DFT results

When rhombohedral KLaTe2(10-14) grown on orthorhombic AlTaO4(010) is calculated with r2SCAN+rVV10 with HSE06 band edges, the valence band lineup (KLaTe2 measured from AlTaO4) is 2.84 eV and the conduction band lineup (KLaTe2 measured from AlTaO4) is -0.18 eV.